{"compound": "Ag2CuAl2V3O12", "space_group": "C2/c, no. 15", "method": "r2SCAN+rVV10", "magnetic moment [μB/formula unit]": 0.00}
{"compound": "HfVSi", "space_group": "Pnma, no. 62", "method": "DFT-r2SCAN", "remark": "the magnetic order is undecided", "magnetic moment [μB/formula unit]": 0.00}
{"compound": "Cs2Ba3Au18", "space_group": "R-3m", "method": "r2SCAN+rVV10", "magnetic moment [μB/formula unit]": 0.00}
{"compound": "Cu24Al7Bi", "space_group": "Imm2, no. 44", "method": "DFT-r2SCAN", "magnetic moment [μB/formula unit]": 0.00}